Simulation summary

Calculations on a (110)-oriented Pd₃InSb₂ surface (Cmcm, orthorhombic) with DFT-r2SCAN yield a H adsorption energy (r2SCAN) of -0.28 eV, a CO adsorption energy using the regularized-restored SCAN (r²SCAN) functional of -1.04 eV and a difference in adsorption energy (H minus CO) at the r2SCAN level of 0.76 eV.
Calculations on the (0001) surface of Ni2GaSi (P-6m2) (slab: large) with DFT-r2SCAN yield a H adsorption energy (r2SCAN) of -0.63 eV, a Cl adsorption energy (r2SCAN) of -1.19 eV and a r2SCAN-calculated ΔΔE_ads(H − Cl) of 0.56 eV.
With DFT-r2SCAN, we obtain for a (311)-oriented Mg₂CuZn₃ surface (P4₃32, cubic) a H adsorption energy (r2SCAN) of -0.25 eV, a CH₃ adsorption energy using the regularized-restored SCAN (r²SCAN) functional of 0.64 eV and a difference in adsorption energy (H minus CH₃) at the r2SCAN level of -0.90 eV.
With DFT-r2SCAN, we obtain for a (001)-oriented Pt₄In₃Ga surface (Pmm2, orthorhombic) (slab: large) a H adsorption energy (r2SCAN) of -0.39 eV, a S adsorption energy (r2SCAN) of -0.30 eV and a r2SCAN-calculated ΔΔE_ads(H − S) of -0.09 eV.